Calculated properties

r2SCAN predicts that AuCuIn2Sb4 (P3m1) (remark: doubtful) has a DOS near EF (about ±0.2 eV) of 0.431 states/eV per atom.